Calculated properties

NaLaSe2 (R-3m), element: Na | r2SCAN, harmonic, at constant volume | r2SCAN harmonic phonon heat capacity at 298 K 96.8 J/(mol K)
Th2SnH4 (I4/mcm) | r2SCAN, harmonic, at constant volume | r2SCAN harmonic phonon heat capacity at 298 K 105.0 J/(mol K)
KCdP (P63/mmc), element: K | r2SCAN, harmonic, at constant volume | r2SCAN harmonic phonon heat capacity at 298 K 71.1 J/(mol K)
PrPt4B (P6/mmm) | r2SCAN+rVV10, harmonic, at constant volume | r2SCAN harmonic phonon heat capacity at 298 K 137.4 J/(mol K)
tolovkite (IrSbS), element: Sb | r2SCAN, harmonic, at constant volume | r2SCAN harmonic phonon heat capacity at 298 K 67.8 J/(mol K)
Be11SiB2C4 (P-4m2) | r2SCAN+rVV10, harmonic, at constant volume | r2SCAN harmonic phonon heat capacity at 298 K 243 J/(mol K)
BaGaSn (P-6m2) | r2SCAN, harmonic, at constant volume | r2SCAN harmonic phonon heat capacity at 298 K 72.9 J/(mol K)
NdAuSb (P63/mmc) | r2SCAN, harmonic, at constant volume | r2SCAN harmonic phonon heat capacity at 298 K 73.2 J/(mol K)
HfTcSb (Pnma), element: Sb | r2SCAN, harmonic, at constant volume | r2SCAN harmonic phonon heat capacity at 298 K 71.1 J/(mol K)
BeGeF6 (R-3) | r2SCAN, harmonic, at constant volume | r2SCAN harmonic phonon heat capacity at 298 K 152.8 J/(mol K)
Rb2K2CdP2 (R-3m), element: K | r2SCAN+rVV10, harmonic, at constant volume | r2SCAN harmonic phonon heat capacity at 298 K 168.7 J/(mol K)
BaAcGaO4 (I4mm) | r2SCAN, harmonic, at constant volume | r2SCAN harmonic phonon heat capacity at 298 K 148.4 J/(mol K)
WTeO6 (P21/c), element: Te | r2SCAN, harmonic, at constant volume | r2SCAN harmonic phonon heat capacity at 298 K 144.0 J/(mol K)
YSiH (Cmcm), element: H | r2SCAN, harmonic, at constant volume | r2SCAN harmonic phonon heat capacity at 298 K 51.0 J/(mol K)
Zr2TiO3S3 (P31m) | r2SCAN+D4, harmonic, at constant volume | r2SCAN harmonic phonon heat capacity at 298 K 186.3 J/(mol K)
KAgS (P-6m2), element: K | r2SCAN, harmonic, at constant volume | r2SCAN harmonic phonon heat capacity at 298 K 71.7 J/(mol K)